First-principles data

According to DFT-HSE06, NdO<sub>19</sub>Ta<sub>7</sub> (P-6c2, no. 188) (remark: 4f levels left out) has a calculated minimum direct band gap of 4.77 eV, a calculated E<sub>g</sub>^SOC of 4.61 eV and a calculated minimum vertical band gap in the presence of SOC of 4.64 eV. At the DFT-HSE06 level, AcCe<sub>2</sub>Cs<sub>3</sub>S<sub>6</sub> (C2/m, no. 12) shows a calculated minimum direct band gap of 3.01 eV. At the DFT-HSE06 level, Br<sub>2</sub>H<sub>6</sub>N<sub>2</sub>Sr (C2/m, no. 12) shows a calculated minimum direct band gap of 5.68 eV and a calculated E<sub>g</sub>^SOC of 5.60 eV. At the DFT-HSE06 level, SnGeO3 (R-3) shows a calculated minimum direct band gap of 3.94 eV. At the DFT-HSE06 level, Cl<sub>7</sub>Rb<sub>3</sub>U (Cm, no. 8) shows a calculated minimum direct band gap of 3.25 eV. According to DFT-HSE06, CaN<sub>4</sub>SrTi<sub>2</sub> (P4mm, no. 99) has a calculated minimum direct band gap of 1.94 eV and a calculated E<sub>g</sub>^SOC of 1.92 eV. According to DFT-HSE06, C<sub>12</sub>H<sub>19</sub>BO<sub>3</sub> (P-1, no. 2) has a calculated minimum direct band gap of 4.87 eV and a calculated E<sub>g</sub>^SOC of 4.79 eV. At the GW (G₀W₀@r²SCAN) level, β-Cl<sub>2</sub>Mg (P-3m1, no. 164) shows a calculated minimum direct band gap of 8.74 eV, a renormalisation factor Z at the valence-band maximum of 0.82 and a Z<sub>CBM</sub> of 0.86. Experiment gives Cl2Mg (R-3m) a band gap of 9.2 eV. At the r²SCANh level, Cd2SnGeP4 (I-4) shows a calculated minimum direct band gap of 1.53 eV, a calculated E<sub>g</sub>^SOC of 1.53 eV, a D<sub>calc</sub> of 4.71 g/cc and a decomposition energy ΔE<sub>d</sub> (compound minus competing phases) of 4 meV per atom. At the r²SCAN+rVV10 level, U(PO4)F2 (Pmmn) shows a calculated minimum direct band gap of 1.89 eV and a calculated E<sub>g</sub>^SOC of 1.55 eV. According to DFT-HSE06, Cs2PbMgI6 (Fm-3m) has a calculated minimum direct band gap of 3.21 eV, a calculated E<sub>g</sub>^SOC of 2.37 eV and a calculated minimum vertical band gap in the presence of SOC of 2.70 eV. According to DFT-HSE06, Cl<sub>2</sub>I<sub>2</sub>Tc (Immm, no. 71) has a calculated minimum direct band gap of 1.73 eV.